Computed values

| Crystal | Symmetry | Method | Result |
|---|---|---|---|
| CuHgTeCl | Pbam | r2SCAN+rVV10 | main component Vzz of the EFG tensor at Cu 9.12 ×10²¹ V/m²; electric field gradient asymmetry η at the copper nucleus 0.35; magnitude of e²qQ/h at the Cu site 48.5 MHz; highest NQR transition frequency for Cu 24.8 MHz; main component Vzz of the EFG tensor at Te -33.5 ×10²¹ V/m²; electric field gradient asymmetry η at the tellurium nucleus 0.07 |
| monoclinic NaBa4F10 (sodium barium fluoride) | C2/m, monoclinic | DFT (r2SCAN) | main component Vzz of the EFG tensor at Na 1.75 ×10²¹ V/m²; electric field gradient asymmetry η at the sodium nucleus 0.91; magnitude of e²qQ/h at the Na site 4.40 MHz; highest NQR transition frequency for Na 2.48 MHz |
| tetragonal intermetallic Zr2TaPd9 | P4/mmm, tetragonal | DFT (r2SCAN) | main component Vzz of the EFG tensor at Zr -0.60 ×10²¹ V/m²; electric field gradient asymmetry η at the zirconium nucleus 0.00; magnitude of e²qQ/h at the Zr site 2.55 MHz; highest NQR transition frequency for Zr 0.764 MHz; main component Vzz of the EFG tensor at Ta 5.67 ×10²¹ V/m²; electric field gradient asymmetry η at the tantalum nucleus 0.00 |
| monoclinic CH4N5Cl | Cc, monoclinic | r2SCAN+rVV10 | main component Vzz of the EFG tensor at C 2.31 ×10²¹ V/m²; electric field gradient asymmetry η at the carbon nucleus 0.82; main component Vzz of the EFG tensor at Cl -3.01 ×10²¹ V/m²; electric field gradient asymmetry η at the chlorine nucleus 0.71; magnitude of e²qQ/h at the Cl site 5.95 MHz; highest NQR transition frequency for Cl 3.21 MHz |
| layered double perovskite Cs4CuSb2Cl12 | - | r2SCAN+U+rVV10 | main component Vzz of the EFG tensor at Cu -9.45 ×10²¹ V/m²; electric field gradient asymmetry η at the copper nucleus 0.01; magnitude of e²qQ/h at the Cu site 50.3 MHz; highest NQR transition frequency for Cu 25.1 MHz; main component Vzz of the EFG tensor at Sb -7.44 ×10²¹ V/m²; electric field gradient asymmetry η at the antimony nucleus 0.40 |
| Na2UO4 | Pccn | DFT (r2SCAN) | main component Vzz of the EFG tensor at Na -1.19 ×10²¹ V/m²; electric field gradient asymmetry η at the sodium nucleus 0.62; magnitude of e²qQ/h at the Na site 2.98 MHz; highest NQR transition frequency for Na 1.58 MHz; main component Vzz of the EFG tensor at U 44.8 ×10²¹ V/m²; electric field gradient asymmetry η at the uranium nucleus 0.26 |
| tetragonal intermetallic CaYPd2 | P4/mmm, tetragonal | DFT (r2SCAN) | main component Vzz of the EFG tensor at Ca -0.40 ×10²¹ V/m²; electric field gradient asymmetry η at the calcium nucleus 0.00; magnitude of e²qQ/h at the Ca site 0.393 MHz; highest NQR transition frequency for Ca 0.084 MHz; main component Vzz of the EFG tensor at Y 1.65 ×10²¹ V/m²; electric field gradient asymmetry η at the yttrium nucleus 0.00 |
| Ba2PtAgZn | P21/m | DFT (r2SCAN) | main component Vzz of the EFG tensor at Ag 6.57 ×10²¹ V/m²; main component Vzz of the EFG tensor at Zn -4.81 ×10²¹ V/m²; electric field gradient asymmetry η at the zinc nucleus 0.73; magnitude of e²qQ/h at the Zn site 14.2 MHz; highest NQR transition frequency for Zn 3.93 MHz |
| Cr3NbS8 | R-3m | DFT (r2SCAN) | main component Vzz of the EFG tensor at Cr 3.31 ×10²¹ V/m²; electric field gradient asymmetry η at the chromium nucleus 0.34; magnitude of e²qQ/h at the Cr site 12.0 MHz; highest NQR transition frequency for Cr 6.12 MHz; main component Vzz of the EFG tensor at Nb 4.54 ×10²¹ V/m²; electric field gradient asymmetry η at the niobium nucleus 0.00 |
| monoclinic Cs2ThBr8 (cesium thorium bromide) | C2/m, monoclinic | r2SCAN+rVV10 | main component Vzz of the EFG tensor at Cs -6.00 ×10²¹ V/m²; electric field gradient asymmetry η at the cesium nucleus 0.64; magnitude of e²qQ/h at the Cs site 0.498 MHz; highest NQR transition frequency for Cs 0.102 MHz; main component Vzz of the EFG tensor at Th -14.8 ×10²¹ V/m²; electric field gradient asymmetry η at the thorium nucleus 0.09 |
| tetragonal intermetallic CaZn2GaAl | I-4m2, tetragonal | DFT (r2SCAN) | main component Vzz of the EFG tensor at Al -1.63 ×10²¹ V/m²; electric field gradient asymmetry η at the aluminum nucleus 0.00; magnitude of e²qQ/h at the Al site 5.78 MHz; highest NQR transition frequency for Al 1.74 MHz |
| hexagonal intermetallic Y3Mg3RhAu2 | P-62m, hexagonal | DFT (r2SCAN) | main component Vzz of the EFG tensor at Y -1.94 ×10²¹ V/m²; main component Vzz of the EFG tensor at Mg 0.79 ×10²¹ V/m²; electric field gradient asymmetry η at the magnesium nucleus 0.38; magnitude of e²qQ/h at the Mg site 3.82 MHz; highest NQR transition frequency for Mg 1.12 MHz |
| KCN | R3m | DFT (r2SCAN) | main component Vzz of the EFG tensor at N -9.16 ×10²¹ V/m²; electric field gradient asymmetry η at the nitrogen nucleus 0.00; magnitude of e²qQ/h at the N site 4.53 MHz; highest NQR transition frequency for N 3.40 MHz |
| tetragonal In2Se2S | I41md, tetragonal | r2SCAN+rVV10 | main component Vzz of the EFG tensor at In -10.7 ×10²¹ V/m²; electric field gradient asymmetry η at the indium nucleus 0.43; magnitude of e²qQ/h at the In site 200 MHz; highest NQR transition frequency for In 32.8 MHz; main component Vzz of the EFG tensor at Se -9.24 ×10²¹ V/m²; electric field gradient asymmetry η at the selenium nucleus 0.29 |
| hexagonal intermetallic Sc3Ir2Sn3 | P-62m, hexagonal | DFT (r2SCAN) | main component Vzz of the EFG tensor at Sc 4.97 ×10²¹ V/m²; electric field gradient asymmetry η at the scandium nucleus 0.50; magnitude of e²qQ/h at the Sc site 26.4 MHz; highest NQR transition frequency for Sc 5.52 MHz; main component Vzz of the EFG tensor at Sn -13.5 ×10²¹ V/m²; electric field gradient asymmetry η at the tin nucleus 0.15 |
| spinel CoCr2O4 | Fd-3m, cubic | r2SCAN+U | main component Vzz of the EFG tensor at Co 0.00 ×10²¹ V/m²; main component Vzz of the EFG tensor at Cr -1.52 ×10²¹ V/m²; electric field gradient asymmetry η at the chromium nucleus 0.00; magnitude of e²qQ/h at the Cr site 5.51 MHz; highest NQR transition frequency for Cr 2.75 MHz; main component Vzz of the EFG tensor at O 1.47 ×10²¹ V/m² |
| monoclinic intermetallic AgAu4Ga2 | C2/m, monoclinic | DFT (r2SCAN) | main component Vzz of the EFG tensor at Ag 3.69 ×10²¹ V/m²; main component Vzz of the EFG tensor at Ga 8.25 ×10²¹ V/m²; electric field gradient asymmetry η at the gallium nucleus 0.42; magnitude of e²qQ/h at the Ga site 34.1 MHz; highest NQR transition frequency for Ga 17.6 MHz |
| monoclinic Cu3GeSe3S | Cm, monoclinic | DFT (r2SCAN) | main component Vzz of the EFG tensor at Ge 0.30 ×10²¹ V/m²; electric field gradient asymmetry η at the germanium nucleus 0.38; magnitude of e²qQ/h at the Ge site 1.43 MHz; highest NQR transition frequency for Ge 0.236 MHz; main component Vzz of the EFG tensor at S 12.0 ×10²¹ V/m²; electric field gradient asymmetry η at the sulfur nucleus 0.06 |
| tetragonal ScAg6Si2 (scandium silver silicide) | P4/mmm, tetragonal | DFT (r2SCAN) | main component Vzz of the EFG tensor at Sc 0.79 ×10²¹ V/m²; electric field gradient asymmetry η at the scandium nucleus 0.00; magnitude of e²qQ/h at the Sc site 4.21 MHz; highest NQR transition frequency for Sc 0.902 MHz; main component Vzz of the EFG tensor at Si -0.20 ×10²¹ V/m²; electric field gradient asymmetry η at the silicon nucleus 0.00 |
| orthorhombic Hf3NiIr2GaAl2 | Amm2, orthorhombic | DFT (r2SCAN) | main component Vzz of the EFG tensor at Ni 3.72 ×10²¹ V/m²; electric field gradient asymmetry η at the nickel nucleus 0.36; magnitude of e²qQ/h at the Ni site 14.6 MHz; highest NQR transition frequency for Ni 7.43 MHz; main component Vzz of the EFG tensor at Ga 4.24 ×10²¹ V/m²; electric field gradient asymmetry η at the gallium nucleus 0.52 |
| monoclinic intermetallic Ca5Cu | C2/m, monoclinic | DFT (r2SCAN) | main component Vzz of the EFG tensor at Cu -3.67 ×10²¹ V/m²; electric field gradient asymmetry η at the copper nucleus 0.39; magnitude of e²qQ/h at the Cu site 19.5 MHz; highest NQR transition frequency for Cu 10.0 MHz |
| tetragonal Y2Ru5SiB2 | P4/mbm, tetragonal | DFT (r2SCAN) | main component Vzz of the EFG tensor at Y 12.9 ×10²¹ V/m²; electric field gradient asymmetry η at the yttrium nucleus 0.66; main component Vzz of the EFG tensor at Si 3.07 ×10²¹ V/m²; electric field gradient asymmetry η at the silicon nucleus 0.00; main component Vzz of the EFG tensor at B 0.09 ×10²¹ V/m²; electric field gradient asymmetry η at the boron nucleus 0.10 |
| orthorhombic intermetallic Sr2FeIr2 | Immm, orthorhombic | DFT (r2SCAN) | main component Vzz of the EFG tensor at Sr -9.13 ×10²¹ V/m²; electric field gradient asymmetry η at the strontium nucleus 0.74; magnitude of e²qQ/h at the Sr site 67.3 MHz; highest NQR transition frequency for Sr 10.7 MHz; main component Vzz of the EFG tensor at Fe -7.68 ×10²¹ V/m²; electric field gradient asymmetry η at the iron nucleus 0.37 |
| orthorhombic Bi2Ga2Cr2O9 (bismuth gallium chromium oxide) | Pbam, orthorhombic | r2SCAN+U | main component Vzz of the EFG tensor at Bi -54.0 ×10²¹ V/m²; electric field gradient asymmetry η at the bismuth nucleus 0.13; magnitude of e²qQ/h at the Bi site 551 MHz; highest NQR transition frequency for Bi 91.8 MHz; main component Vzz of the EFG tensor at Ga -3.97 ×10²¹ V/m²; electric field gradient asymmetry η at the gallium nucleus 0.24 |